| Crystal | System | Method | Remark | Pairing energy for Si_Hf⁰ + Fᵢ⁻¹ -> (Si_Hf–Fᵢ)⁻¹ (energy released on pairing) [eV] |
|---|---|---|---|---|
| monoclinic HfO₂ | silicon–fluorine defect pair (Si_Hf–Fᵢ) | hybrid DFT (HSE06) | Si_Hf–F_i can rearrange into a lower defect; F_i can rearrange into a lower defect | 0.84 |